O<sub>4</sub>PoTi (Cmc2<sub>1</sub>) by HSE06, on the structure from r2SCANh -> electronic permittivity in HSE06 5.53